Simulation summary

Within hybrid DFT (HSE06), In2PtAg (P4/mmm) is found to have a volume of the unit cell (Z = 1) of 75.83 Å³.